Computed values

Q: What does r²SCAN+rVV10 give for non-crystalline Hf$_{0.49}$Al$_{0.29}$Zr$_{0.22}$O$_{0.833}$N$_{0.681}$ (remark: a learned potential made the glass)?
A: The dens. is 7.335 g/cm^3, the Young's modulus of elasticity is 159.754 GPa, the average cation CN is 5.420, the average bond length is 2.076 Å and the energy of formation from the elements is -2.622 eV atom⁻¹.